DFT results

U2CoC2H (Immm) was studied in DFT (r2SCAN), where its DOS at EF equals 0.79 per eV per atom. ScIrPt2 (P4/mmm) was studied in DFT (r2SCAN), where its DOS at EF equals 0.65 per eV per atom.